compound & space group & theory & result \\
\hline
Ta4NiGa & P4/mcc & r2SCAN & average QTAIM charge of Ta 0.63 e; average QTAIM charge of Ni -1.39 e; average QTAIM charge of Ga -1.11 e \\
LaEuPd4P4 & P4/mmm & r2SCAN & average QTAIM charge of La 1.61 e; average QTAIM charge of Eu 1.43 e; average QTAIM charge of Pd -0.24 e; average QTAIM charge of P -0.52 e \\
Au7Zn2 & P-3m1 & r2SCAN & average QTAIM charge of Au -0.20 e; average QTAIM charge of Zn 0.70 e \\
SmRu3B2 & P6/mmm & r2SCAN & average QTAIM charge of Sm 1.50 e; average QTAIM charge of Ru -0.29 e; average QTAIM charge of B -0.31 e \\
Mg6AlSn & Amm2 & r2SCAN & average QTAIM charge of Mg 1.20 e; average QTAIM charge of Al -2.37 e; average QTAIM charge of Sn -2.63 e \\
Nd2AlGe6 & C2/m & r2SCAN & average QTAIM charge of Nd 1.46 e; average QTAIM charge of Al 1.64 e; average QTAIM charge of Ge -0.76 e \\
Y4SnSbN & Cmcm & r2SCAN+rVV10 & average QTAIM charge of Y 1.59 e; average QTAIM charge of Sn -2.26 e; average QTAIM charge of Sb -2.08 e; average QTAIM charge of N -2.00 e \\
LiInZrS4 & Imma & r2SCAN & average QTAIM charge of Li 0.89 e; average QTAIM charge of In 1.46 e; average QTAIM charge of Zr 2.25 e; average QTAIM charge of S -1.15 e \\
YCu2GaSi & I4mm & r2SCAN & average QTAIM charge of Y 1.71 e; average QTAIM charge of Cu -0.39 e; average QTAIM charge of Ga -0.40 e; average QTAIM charge of Si -0.54 e \\
CuV3O8 & Cm & r2SCAN & average QTAIM charge of Cu 1.14 e; average QTAIM charge of V 2.27 e; average QTAIM charge of O -0.99 e \\
TaNb6Sn & Pm-3 & r2SCAN & average QTAIM charge of Ta -0.33 e; average QTAIM charge of Nb 0.23 e; average QTAIM charge of Sn -1.07 e \\
Li3CeS3 & R-3 & r2SCAN & average QTAIM charge of Li 0.88 e; average QTAIM charge of Ce 1.87 e; average QTAIM charge of S -1.51 e \\
EuY3S6 & P2_1/m & r2SCAN & average QTAIM charge of Eu 1.76 e; average QTAIM charge of Y 2.04 e; average QTAIM charge of S -1.31 e \\
CaMg4Au5 & P4/mmm & r2SCAN & average QTAIM charge of Ca 1.38 e; average QTAIM charge of Mg 1.62 e; average QTAIM charge of Au -1.57 e \\
Na3PaGe2S6 & C2/m & r2SCAN & average QTAIM charge of Na 0.86 e; average QTAIM charge of Pa 2.32 e; average QTAIM charge of Ge 0.94 e; average QTAIM charge of S -1.13 e \\
beta-NaFeO2-type cadmium germanium nitride & - & r2SCAN & average QTAIM charge of Cd 1.06 e; average QTAIM charge of Ge 2.09 e; average QTAIM charge of N -1.58 e \\
KAuF6 (potassium hexafluoroaurate(V)) & R-3m & r2SCAN & average QTAIM charge of K 0.93 e; average QTAIM charge of Au 2.21 e; average QTAIM charge of F -0.52 e \\
SrPd2GaGe & P4/nmm & r2SCAN & average QTAIM charge of Sr 1.41 e; average QTAIM charge of Pd -0.78 e; average QTAIM charge of Ga 0.20 e; average QTAIM charge of Ge -0.05 e \\
Ni6Zn2CN & P4/mmm & r2SCAN & average QTAIM charge of Ni 0.27 e; average QTAIM charge of Zn 0.32 e; average QTAIM charge of C -1.03 e; average QTAIM charge of N -1.25 e \\
MnSeO4·5H2O & P-1 & r2SCAN+U+rVV10 & average QTAIM charge of Mn 1.63 e; average QTAIM charge of H 0.64 e; average QTAIM charge of Se 2.97 e; average QTAIM charge of O -1.22 e \\
CuSbTeO6 & P-31c & r2SCAN+U & average QTAIM charge of Cu 0.86 e; average QTAIM charge of Sb 3.01 e; average QTAIM charge of Te 3.34 e; average QTAIM charge of O -1.20 e \\
YPd6Zn5 & Cmmm & r2SCAN & average QTAIM charge of Y 1.69 e; average QTAIM charge of Pd -0.59 e; average QTAIM charge of Zn 0.37 e \\
CaAgZnAl & F-43m & r2SCAN & average QTAIM charge of Ca 1.30 e; average QTAIM charge of Ag -0.92 e; average QTAIM charge of Zn -0.59 e; average QTAIM charge of Al 0.22 e \\
Ra2YIrO6 & Fm-3m & r2SCAN & average QTAIM charge of Ra 1.61 e; average QTAIM charge of Y 2.18 e; average QTAIM charge of Ir 2.02 e; average QTAIM charge of O -1.24 e \\